Simulation summary

ScTe (space group P63/mmc), +1.6% biaxial strain in the (0001) plane, other dimensions held | PBEsol (remark: without LO-TO splitting) | highest phonon wavenumber at q = 0 (without LO–TO splitting) 218 cm-1
Cs3Rb5Se4 (space group Pm) | HSE06 (remark: without LO-TO splitting) | highest phonon wavenumber at q = 0 (without LO–TO splitting) 116 cm-1